Simulation summary

TiCl4 (space group P2/c) / PBE+D3(BJ) / unit-cell volume 246.0 Å³ / number of atoms in the cell 10 / volume per atom 24.60 Å³
NiB (space group Cmcm) / GGA-PBEsol / unit-cell volume (8 atoms) 62.76 Å³
PdNb₂S₆ (space group C2/m, no. 12) / PBE+D3(BJ) / unit cell volume 332.1 Å³ / number of formula units Z 2
ScHf(CN2)2N (space group C2/m) / r²SCAN+rVV10 / unit-cell volume (Z = 12) 1414 Å³ / volume per atom 13.09 Å³
marcasite iron ditelluride / r²SCAN+rVV10 / volume of the unit cell (Z = 2) 125.4 Å³
Sn₆C₅Ge (space group P31m, no. 157) / GGA-PBE / unit-cell volume (Z = 1) 218.6 Å³ / volume per atom 18.21 Å³
Sc₃AuN (space group Imma, no. 74) / r²SCAN / conventional cell volume (Z = 4) 336.8 Å³ / volume per atom 16.84 Å³
Hf₆FeBi₂ (space group P6̄2m, no. 189) / r²SCAN / unit cell volume (9 atoms) 192.7 Å³ / volume per atom 21.41 Å³
Pd₂Ni₂SiGe₃ (space group Pm, no. 6) / GGA-PBE / unit-cell volume 118.4 Å³ / number of atoms in the cell 8
Lu3PtAl3Ge2 (space group P-62m) / r²SCAN / unit cell volume (Z = 1) 168.0 Å³
Hf₄Zr (space group I4/m, no. 87) / r²SCAN / unit cell volume 226.3 Å³ / number of atoms in the cell 10
Ga₅P₂As₃ (space group I4̄m2, no. 119) / r²SCAN+D3(BJ) / unit cell volume (20 atoms) 428.2 Å³
MgSiSe₃ (space group R3̄, no. 148) / r²SCAN / unit-cell volume (hexagonal axes, 30 atoms) 638.0 Å³
La₂AuAg₃ (space group Pmm2, no. 25) / r²SCAN / cell volume V (Z = 1) 147.4 Å³
CaCo₂Si₂ (space group I4/mmm, no. 139) / HSE / volume of the unit cell (Z = 2) 146.4 Å³
IrRhPt₁₀ (space group C2/m, no. 12) / r²SCAN-L / unit cell volume (Z = 2) 371.1 Å³
AlCo2Ni (space group P4/mmm) / PET-OMat-S (machine-learned potential) / cell volume (Z = 1) 45.51 Å³
HfFeIr2Co2Ga2 (space group P-4m2) / MACE-MPA-0 (machine-learned potential) / cell volume (Z = 1) 111.7 Å³ / volume per atom 13.96 Å³
MnSn2O6 (space group Pbcn) / r²SCAN+U+rVV10 / unit cell volume 389.9 Å³ / number of atoms in the cell 36 / volume per atom 10.83 Å³
cubic perovskite SrIrO₃ (space group Pm3̄m, no. 221) / vdW-DF-C09 / unit-cell volume (5 atoms) 61.43 Å³ / volume per atom 12.29 Å³
Sn₂HfSiO₈ (space group Cmm2, no. 35) / PET-OMAD-S (machine-learned potential) / volume of the unit cell (Z = 2) 265.5 Å³ / volume per atom 11.06 Å³
CoNiSi₂ (space group P4mm, no. 99) / PET-OMat-S (machine-learned potential) / volume of the conventional unit cell 45.81 Å³ / number of formula units Z 1
Ag₄CuGaAs (space group P4/mmm, no. 123) / HSE (remark: doubtful: it relaxed to a cell whose proportions differ from the given one's by over 8%) / unit cell volume (Z = 1) 124.6 Å³ / volume per atom 17.80 Å³
InGa₃Te₂S₂ (space group P3m1, no. 156) / LDA / cell volume 206.6 Å³ / number of formula units Z 1